Rb4NaAt5 [R-3m]
functional: r²SCAN+rVV10
energy above the convex hull: 12 meV/atom
crystal density: 4.84 g/cm3
E_form (SOC): -1.340 eV/atom

Ba3Al2MoO8 [P-3m1, #164]
functional: r²SCAN+U
energy above the convex hull: 81 meV/atom
crystal density: 5.56 g/cm3

AcAlH6 [R-3m]
functional: r²SCAN
energy above the convex hull: 0.0 meV/atom
E_coh: 3.08 eV/atom
crystal density: 5.11 g/cm3
E_form (SOC): -0.435 eV/atom

Sn(AsO4)F [Pnma, #62]
functional: r²SCAN
energy above the convex hull: 0.0 meV/atom
E_coh: 4.34 eV/atom
crystal density: 4.72 g/cm3
E_form (SOC): -1.715 eV/atom

SrPtF6 [R-3m, #166]
functional: r²SCAN
energy above the convex hull: 9 meV/atom
E_coh: 4.22 eV/atom
crystal density: 6.19 g/cm3
E_form (SOC): -2.643 eV/atom

NdTeO3Br [P4/nmm, #129]
functional: r²SCAN+rVV10
remark: 4f levels left out
energy above the convex hull: 102 meV/atom
crystal density: 6.66 g/cm3
E_form (SOC): -2.114 eV/atom

RaGdAgTe3 [Cmcm, #63]
functional: r²SCAN+rVV10
energy above the convex hull: 0.0 meV/atom
E_coh: 4.23 eV/atom
crystal density: 7.24 g/cm3
E_form (SOC): -1.448 eV/atom

C6H4KNO3 [P2_1/c, #14]
functional: r²SCAN+rVV10
energy above the convex hull: 417 meV/atom
E_coh: 5.01 eV/atom
crystal density: 1.84 g/cm3

Fe4O4(AsO4)3 [P-43m, #215]
functional: r²SCAN+U
energy above the convex hull: 208 meV/atom
crystal density: 2.48 g/cm3

Ag3F4 [I-42d, #122]
functional: r²SCAN
energy above the convex hull: 0.0 meV/atom
E_coh: 2.97 eV/atom
crystal density: 7.03 g/cm3

Ga3O3N [Pm, #6]
functional: r²SCAN
energy above the convex hull: 71 meV/atom
E_coh: 4.72 eV/atom
crystal density: 5.01 g/cm3

Ba4CeZr3O12 [Im-3m]
functional: r²SCAN
energy above the convex hull: 23 meV/atom
E_coh: 6.69 eV/atom
crystal density: 6.18 g/cm3

YFeF5 [C2/c, #15]
functional: r²SCAN+U
energy above the convex hull: 62 meV/atom
crystal density: 3.78 g/cm3

RbLiPu2Br8 [P2/m, #10]
functional: r²SCAN+rVV10
energy above the convex hull: 88 meV/atom
E_coh: 3.65 eV/atom
crystal density: 4.88 g/cm3
E_form (SOC): -1.824 eV/atom

Sr6CdZr(BO3)6 [R-3, #148]
functional: r²SCAN
energy above the convex hull: 0.0 meV/atom
E_coh: 6.30 eV/atom
crystal density: 4.45 g/cm3

K4MnNp3O12 [Im-3m, #229]
functional: r²SCAN
energy above the convex hull: 23 meV/atom
E_coh: 5.44 eV/atom
crystal density: 6.22 g/cm3
E_form (SOC): -2.785 eV/atom